Calculated properties

Sr4Cu2O7 in No. 14 was studied in GLLB-SC, where its computed Eg,dir − Eg (GLLB-SC) equals 0.13 eV.